First-principles data

- Ta$_{4}$Nb$_{3}$W (space group Pmna): DFT-r2SCAN interband ε2 (3 eV) 19, interband ε2 (5 eV) 19
- Sc$_{2}$RuAuC (space group P4/mmm): DFT-r2SCAN interband ε2 (3 eV) 9.6, interband ε2 (5 eV) 11
- Ca2NiCu2 (space group Immm): DFT-r2SCAN interband ε2 (0.5 eV) 46, interband ε2 (0.75 eV) 25, interband ε2 (1 eV) 24, interband ε2 (1.25 eV) 22, interband ε2 (1.5 eV) 18, interband ε2 (2 eV) 12
- ScZrZn (space group I4mm): DFT-r2SCAN interband ε2 (0.5 eV) 62, interband ε2 (0.75 eV) 46, interband ε2 (1 eV) 40, interband ε2 (1.25 eV) 30, interband ε2 (1.5 eV) 21, interband ε2 (2 eV) 22